DFT results

DFT-r2SCAN run on Ti₂GaO (P6₃/mmc, #194) finished: unit cell volume = 101.7 Å³, number of atoms in the cell = 8
r²SCAN+rVV10 run on Zn2NpI8 (C2/m) finished: unit cell volume (Z = 2) = 872.5 Å³
DFT-r2SCAN run on RhRuO₄ (P2₁/c, #14) finished: cell volume (12 atoms) = 124.9 Å³
PBE+D3(BJ) run on Cs2TlBiBr6 (I4/mmm) finished: volume of the conventional unit cell = 855.8 Å³, number of atoms in the cell = 20
DFT-r2SCAN run on WNi8 (I4/mmm) finished: volume of the conventional unit cell (18 atoms) = 197.1 Å³
DFT-PBEsol run on Cu₃Zn (Pm3̄m, #221) finished: conventional cell volume (4 atoms) = 47.34 Å³, volume per atom = 11.84 Å³
DFT-r2SCAN run on NaSrP (F-43m) finished: cell volume V (Z = 4) = 348.2 Å³
HSE06+D3(BJ) run on ClF₅ (Cmc2₁, #36) finished: unit-cell volume = 368.8 Å³, number of formula units Z = 4, volume per atom = 15.36 Å³
DFT-PBEsol run on Pb₄CdS₅ (I4/m, #87) finished: unit cell volume = 490.9 Å³, number of formula units Z = 2
DFT-PBEsol run on HfMnGe (P-62m) finished: cell volume V (9 atoms) = 139.4 Å³
r²SCAN+rVV10 run on Na₂CeBr₆ (P3̄1c, #163) finished: cell volume V = 570.6 Å³, number of atoms in the cell = 18
DFT-PBEsol run on Sr₂RuAgN (P4/mmm, #123) finished: conventional cell volume (Z = 1) = 107.9 Å³
DFT-PBEsol run on Li2PbNBi (P4mm) finished: conventional cell volume = 94.85 Å³, number of atoms in the cell = 5, volume per atom = 18.97 Å³
r²SCAN+rVV10 run on GeSeS₃ (P1, #1) finished: conventional cell volume (Z = 16) = 2004 Å³
r²SCAN+rVV10 run on Mg₃HgTe₄ (I4̄2m, #121) finished: conventional cell volume (16 atoms) = 541.3 Å³, volume per atom = 33.83 Å³
DFT-PBE run on Mn₆Ni₂CN (P4/mmm, #123) finished: volume of the conventional unit cell = 112.7 Å³, number of atoms in the cell = 10